DFT results

Zr3Rh2Au (space group P4/mmm) by r2SCAN => conventional cell volume (6 atoms) 110.5 Å³
CaSn₂O₅ (space group Cmcm, orthorhombic) by HSE06 => conventional cell volume 453.4 Å³, number of atoms in the cell 32
Ca₂NiCu (space group R3m, rhombohedral) by MACE-MPA-0 (machine-learned potential) => conventional cell volume (hexagonal axes) 317.3 Å³, number of atoms in the cell 12
C10H12N2 (space group P-1) by PET-OMat-S+D3(BJ) (machine-learned potential) (remark: doubtful: it relaxed to a cell whose proportions differ from the given one's by over 8%) => conventional cell volume 425.4 Å³, number of atoms in the cell 48
Zr₃Ta₅V₁₆ (space group P3m1, trigonal) by r2SCAN => conventional cell volume 371.0 Å³, number of atoms in the cell 24, volume per atom 15.46 Å³
chalcopyrite CdGeAs₂ by HSE06 => conventional cell volume 405.0 Å³, number of atoms in the cell 16, volume per atom 25.31 Å³
InAl₂As₃ (space group P3m1, trigonal) by LDA => conventional cell volume 144.4 Å³, number of atoms in the cell 6, volume per atom 24.07 Å³
CaBi₂S₄ (space group Cmcm, orthorhombic) by HSE06 => conventional cell volume 703.3 Å³, number of formula units Z 4
NbMoO₅ (space group Amm2, orthorhombic) by PET-OMat-S (machine-learned potential) => conventional cell volume (14 atoms) 197.3 Å³
NaLiSn₄Cl₁₀ (space group I422, tetragonal) by MACE-MPA-0 (machine-learned potential) => conventional cell volume (32 atoms) 905.7 Å³, volume per atom 28.30 Å³
Pt (space group I4/mmm, tetragonal) by r2SCAN => conventional cell volume 30.96 Å³, number of atoms in the cell 2
corundum-type In2O3 (space group R-3c) by MS2 => conventional cell volume (hexagonal axes, Z = 6) 384.3 Å³
Mn5Ni8Sn3 (space group R-3m) by r2SCAN => conventional cell volume (hexagonal axes) 641.3 Å³, number of atoms in the cell 48
LaAgZn₂ (space group R3̄m, rhombohedral) by r2SCAN => conventional cell volume (hexagonal axes) 262.3 Å³, number of formula units Z 3
Sr₃Al₃Si₂ (space group Cmcm, orthorhombic) by r2SCAN => conventional cell volume (Z = 4) 857.9 Å³
Sc4La (space group I4/m) by MS1 => conventional cell volume 273.0 Å³, number of atoms in the cell 10
MgWO₄ (space group C2/c, monoclinic) by r2SCAN+rVV10 => conventional cell volume (24 atoms) 279.8 Å³, volume per atom 11.66 Å³
BaCdO₂ (space group P3₁21, trigonal) by PBEsol => conventional cell volume 230.0 Å³, number of formula units Z 3, volume per atom 19.16 Å³
Ba₃Sr₃Mn₄Cr₂O₁₈ (space group P321, trigonal) by r2SCAN => conventional cell volume 394.8 Å³, number of formula units Z 1, volume per atom 13.16 Å³
Sc₂MgC (space group P3m1, trigonal) by r2SCAN => conventional cell volume (Z = 3) 232.8 Å³, volume per atom 19.40 Å³
Hf₃C (space group Immm, orthorhombic) by MACE-MPA-0 (machine-learned potential) => conventional cell volume (8 atoms) 144.2 Å³
RbAcSiO₄ (space group P2₁/m, monoclinic) by r2SCAN => conventional cell volume 258.4 Å³, number of formula units Z 2, volume per atom 18.46 Å³
Au₂NiAg₃In₂ (space group C222, orthorhombic) by PBEsol => conventional cell volume 270.0 Å³, number of atoms in the cell 16
HoErOs₄ (space group P6₃mc, hexagonal) by r2SCAN+rVV10 => conventional cell volume 209.2 Å³, number of atoms in the cell 12, volume per atom 17.43 Å³
Lu₂CuFeO₅ (space group P6̄m2, hexagonal) by r2SCAN+U => conventional cell volume 119.1 Å³, number of formula units Z 1
Pb₂SnZnSe₄ (space group P4/mmm, tetragonal) by r2SCAN => conventional cell volume (Z = 1) 214.5 Å³
Cs₂Rb₂IrO₄ (space group C2/m, monoclinic) by r2SCAN => conventional cell volume 412.7 Å³, number of atoms in the cell 18
AuCuCoSn (space group P3m1, trigonal) by PBEsol => conventional cell volume 66.34 Å³, number of atoms in the cell 4, volume per atom 16.59 Å³
Sr₂Ta₂O₇ (space group Cmc2₁, orthorhombic) by r2SCAN => conventional cell volume 616.0 Å³, number of atoms in the cell 44
SrCa₂AlO₄F (space group I4/mcm, tetragonal) by r2SCAN => conventional cell volume (36 atoms) 454.0 Å³
YZrIrO6 (space group P21/c) by r2SCAN => conventional cell volume 446.0 Å³, number of formula units Z 4, volume per atom 12.39 Å³
ZnSiP₂ (space group Pna2₁, orthorhombic) by r2SCAN => conventional cell volume 303.2 Å³, number of formula units Z 4